Calculated properties

KNaMg2P2 (P4mm) was studied in r2SCAN shifted to the HSE06 gap, where its refractive index at 589 nm (across c) equals 2.81 and its refractive index at 589 nm (along c) equals 2.72.
tetragonal rubidium lithium zinc telluride RbLiZnTe<sub>2</sub> (I-4m2) was studied in r2SCAN+rVV10 shifted to the HSE06 gap, where its refractive index at 589 nm (across c) equals 2.60 and its refractive index at 589 nm (along c) equals 2.56.
Within r2SCAN shifted to the HSE06 gap, monoclinic O<sub>8</sub>RbRhS<sub>2</sub> (C2/m) is found to have a refractive index at 589 nm (at 46° from a) of 1.75, a refractive index at 589 nm (at 39° from c) of 1.79 and a refractive index at 589 nm (along b) of 1.80.
Within r2SCAN shifted to the HSE06 gap + spin-orbit coupling, monoclinic Cs<sub>2</sub>Mg<sub>2</sub>Po<sub>3</sub> (C2/m) is found to have a refractive index at 589 nm (along b) of 2.60, a refractive index at 589 nm (at 22° from c) of 2.62 and a refractive index at 589 nm (at 12° from a) of 2.73.
Within r2SCAN+rVV10 shifted to the HSE06 gap, tetragonal FK<sub>2</sub>RbSe (P4/mmm) is found to have a refractive index at 589 nm (across c) of 1.89 and a refractive index at 589 nm (along c) of 1.92.
Within r2SCAN shifted to the HSE06 gap, tetragonal Br<sub>2</sub>F<sub>4</sub>TiTl<sub>2</sub> (I4/mmm) is found to have a refractive index at 589 nm (across c) of 2.01 and a refractive index at 589 nm (along c) of 2.02.
monoclinic barium chromium oxide Ba<sub>2</sub>CrO<sub>5</sub> (C2/m) was studied in r2SCAN shifted to the HSE06 gap, where its refractive index at 589 nm (at 7° from a) equals 2.12, its refractive index at 589 nm (along b) equals 2.18 and its refractive index at 589 nm (nearly perpendicular to the ab plane) equals 2.23.
hexagonal MoSe<sub>2</sub>Te<sub>6</sub>W<sub>3</sub> (P-6m2) was studied in r2SCAN+rVV10 shifted to the HSE06 gap, where its refractive index at 589 nm (across c) equals 4.74 and its refractive index at 589 nm (along c) equals 3.80.